{"compound": "monoclinic KGdSeS", "space_group": "P2/m", "method": "DFT-PBEsol", "remark": "another spin order may be lower", "total magnetic moment [μB per formula unit]": 7.0}
{"compound": "rhombohedral Ca₂Pd₃O₈", "space_group": "R3̄m", "method": "DFT-r2SCAN", "total magnetic moment [μB per formula unit]": 0.00}
{"compound": "hexagonal SnPo", "space_group": "P6₃/mmc", "method": "r2SCAN+rVV10", "magnetic moment [μB per formula unit]": 0.00}
{"compound": "trigonal Ni₂ZrN₂", "space_group": "P3̄m1", "method": "DFT-r2SCAN", "magnetic moment per formula unit [μB]": 0.00}
{"compound": "triclinic Mg₁₅PtTi₁₆O₄₈", "space_group": "P1", "method": "DFT-r2SCAN", "net moment per formula unit [μB]": 0.00}
{"compound": "VSn2PtS8", "space_group": "P2", "method": "vdW-DF2", "remark": "another spin order may be lower", "magnetic moment [μB per formula unit]": 1.17}
{"compound": "Cs3CoCl6", "space_group": "Fm-3m", "method": "r2SCAN+rVV10", "net moment per formula unit [μB]": 0.00}
{"compound": "rhombohedral TiTaC₂", "space_group": "R3̄m", "method": "DFT-r2SCAN", "net moment per formula unit [μB]": 0.00}
{"compound": "tetragonal TlYW₂O₈", "space_group": "I4̄", "method": "DFT-r2SCAN", "magnetic moment per formula unit [μB]": 0.00}
{"compound": "rhombohedral LiCu₃HfS₄", "space_group": "R3m", "method": "r2SCAN+rVV10", "total spin moment [μB/formula unit]": 0.00}
{"compound": "triclinic Ca₂Mo₃O₈", "space_group": "P1̄", "method": "r2SCAN+U", "net moment per formula unit [μB]": 2.00}
{"compound": "tetragonal Li₄WO₅", "space_group": "I4", "method": "DFT-r2SCAN", "magnetic moment [μB/formula unit]": 0.00}